DFT results

1. CrNi9Rh2 (space group P4/mmm): DFT-r2SCAN (remark: another spin order may be lower) net moment 11.32 μB/formula unit
2. CuMn2Ni2Pd (space group I4mm): DFT-r2SCAN (remark: another spin order may be lower) net moment 9.51 μB/formula unit
3. As6Fe5Ni (space group C2/m): DFT-r2SCAN net moment 2.5 μB/formula unit
4. HfMoO6V2 (space group R3): DFT-PBEsol (remark: other calculations of this phase find no net moment) net moment 2.01 μB/formula unit